Simulation summary

formula, symmetry, system, method, remark, result
Ag9Cu3Sn4, #6, "biaxial ε∥ = -1.5%, (010) plane", DFT-PBEsol, doubtful, E_strained − E_unstrained 3.898 meV atom⁻¹
CaCr2B6, #71, -, DFT-r2SCAN, -, elastic stiffness C11 397 GPa; elastic stiffness C12 64.6 GPa; elastic stiffness C13 61.2 GPa; elastic stiffness C22 315 GPa; elastic stiffness C23 142 GPa; elastic stiffness C33 443 GPa
Li2CdSnS4, #31, antisite lithium on the tin sublattice, r2SCAN with HSE06 band edges, -, number of unpaired electrons in the +3 charge state 0.00; number of unpaired electrons in the +1 charge state 0.00; number of unpaired electrons in the -1 charge state 0.00; number of unpaired electrons in the -2 charge state 1; number of unpaired electrons in the -3 charge state 0.00
Ag2ReCl7, #15, -, r2SCAN+rVV10, -, V/N 25.8 Å3/atom
MgNi15Sn4, P4/mmm, -, DFT-r2SCAN, -, mean Bader charge on magnesium atoms 1.59 e; mean Bader charge on nickel atoms -0.26 e; mean Bader charge on tin atoms 0.58 e
Li3Co9O16, #1, -, r2SCAN+U shifted to the HSE06 gap, -, "theoretical optical absorption onset relative to Eg 0.16 eV; lowest photon energy with direct absorption coefficient α_dir ≥ 10 μm⁻¹ 2.49 eV; 589 nm absorption coefficient due to k-conserving transitions 4.2 per μm; ideal solar cell efficiency η (thickness L = 0.5 μm, direct absorption) 21.5 %"
NbAlMo6, P4/mmm, +1.5% biaxial strain in the (001) plane, DFT-r2SCAN, -, ε⊥ (normal to the (001) plane) -1.425 %
InP, -, "K migration by the interstitial mechanism, zinc-blende, charge +1", RPA+ on r2SCAN's orbitals, -, 3D migration barrier 1.31 eV
Ag2In2TeSe3, #5, -, HSE06 with spin–orbit coupling, -, number density of carriers of each sign without doping at 600 K 2.8e+15 cm^-3; number density of carriers of each sign without doping at 900 K 9.6e+16 cm^-3
YTaN2, P63/mmc, -, DFT-r2SCAN, -, "ħω_p 0.93 eV; vF,rms 4.10 ×10⁵ m/s; interconnect figure of merit ρλ 253 ×10⁻¹⁶ Ω m²; plasma frequency along the direction where it is lowest 0.87 eV; ωp,max 0.96 eV; resistivity–mean free path product along the best axis 238 ×10⁻¹⁶ Ω m²"
Ca3WO6, R-3, La on Ca's site, r2SCAN with HSE06 band edges, further charges may be stable, FWHM at 300 K of the luminescence from hole capture by a centre of charge 0 0.67 eV
MoSI, #216, temp. 300 K, DFT-r2SCAN, -, phonon frequency below which 50% of the heat is carried 49 cm⁻¹; phonon frequency below which 90% of the heat is carried 85 cm⁻¹
BaMg2Pd, Cmcm, -, DFT-r2SCAN, -, elastic stiffness C44 18.4 GPa; elastic stiffness C55 23.3 GPa; elastic stiffness C66 21.2 GPa
SrUCl6, #148, -, r2SCAN+U, -, ΔE_hull 23 meV atom⁻¹; density 3.52 g/cm^3
Ag2MgCoF6, #14, -, r2SCAN+U, -, ΔE_hull 2 meV atom⁻¹; density 5.60 g/cm^3
Ti2WZn, P4/mmm, -, DFT-r2SCAN, -, Ti 3d orbital occupancy per atom 3.0; occupied Ti 3d band center relative to the Fermi level -1.47 eV; W 5d orbital occupancy per atom 5.4; occupied W 5d band center relative to the Fermi level -1.63 eV; Zn 3d orbital occupancy per atom 9.9; occupied Zn 3d band center relative to the Fermi level -7.17 eV
Sr2Ni2Si, #166, -, r2SCAN+rVV10, -, average Bader volume per Ni atom 18.4 Å3; average Bader volume per Si atom 19.0 Å3
SrAg2SnSeS3, P1, -, DFT-r2SCAN, -, "n for E ∥ (θ = 88° from z, φ = −131° from x) 2.401; n for E ∥ (θ = 55° from z, φ = 137° from x) 2.635; n for E ∥ (θ = 36° from z, φ = −38° from x) 2.721"
SrCuIn2Ge, #107, -, DFT (LDA), -, density of electronic states g(E) within roughly 0.2 eV on either side of the Fermi level 0.256 states/eV per atom
Tl2InGaTe4, I-42m, -, r2SCAN+rVV10, -, net magnetic moment μ 0.00 Bohr magnetons per atom
C8H7NSe2, P21, -, r2SCAN+D4, -, V/N 11.9 Å3/atom
kesterite CZGeS, -, iron substitutional on zinc, r2SCAN with HSE06 band edges, -, zero-phonon line energy E_ZPL for capture of an electron by the defect with charge +1 1.47 eV; Franck–Condon shift for electron capture at charge +1 0.10 eV; peak emission energy Eem for electron capture at charge +1 (if radiative) 1.37 eV; full width at half maximum of the emission band at 300 K for electron capture at charge +1 0.17 eV
C16H14ClNO4, #2, -, r2SCAN+rVV10, -, abs(CQ) for Cl 70.0 MHz; frequency of the uppermost Cl NQR line 35.4 MHz
filled skutterudite CeFe4P12, -, -, DFT-r2SCAN, -, cerium electric field gradient (Vzz) 0.00 ×10²¹ V/m²; iron electric field gradient (Vzz) 1.93 ×10²¹ V/m²; ηQ(Fe) 0.00; phosphorus electric field gradient (Vzz) -5.94 ×10²¹ V/m²; ηQ(P) 0.54
MnTi4(PO4)6, R-3, -, r2SCAN+U, -, average self-force constant of Mn 98 N/m; average self-force constant of Ti 404 N/m; average self-force constant of P 985 N/m; average self-force constant of O 353 N/m
Pd6CoAl2, #69, "biaxial ε∥ = -1%, (001) plane", DFT-PBEsol, -, net magnetic moment μ 0.24 Bohr magnetons per atom
Cu2HgPbS4, #121, -, DFT-r2SCAN, -, density of electronic states g(E) within roughly 0.2 eV on either side of the Fermi level 0.247 states/eV per atom
C16H18FN, #5, -, r2SCAN+rVV10, -, C 2p orbital occupancy per atom 2.9; C 2p-band center vs. VBM (occupied states) -4.91 eV; H 1s orbital occupancy per atom 0.7; H 1s-band center vs. VBM (occupied states) -5.56 eV; N 2p orbital occupancy per atom 3.6; N 2p-band center vs. VBM (occupied states) -3.74 eV
Ca4P2ClBr, #10, with the lattice vectors of Sr4P2ClBr, DFT-r2SCAN, -, mean nearest-neighbor separation 3.045 angstrom; average nearest-neighbor distance at the 6-coordinate Ca site 3.160 angstrom
SrCr2C2, #139, +1% biaxial (001) strain at constant perpendicular cell length, DFT-HSE06, -, lowest optical-branch frequency at the BZ center (negative for an imaginary mode) 69.50 cm⁻¹
hafnium silicon selenide (HfSiSe), #129, -, DFT-r2SCAN, -, selenium electric field gradient (Vzz) -2.70 ×10²¹ V/m²; ηQ(Se) 0.00
Na2Tm2B2TeO10, #14, temp. 300 K, DFT-r2SCAN, -, lattice thermal conductivity along the a axis within a single 100 nm grain 2.1 W m⁻¹ K⁻¹; lattice contribution to the thermal conductivity along b within one grain of size 100 nm 2.3 W m⁻¹ K⁻¹; grain-interior phonon thermal conductivity parallel to c at 100 nm grain size 3.4 W m⁻¹ K⁻¹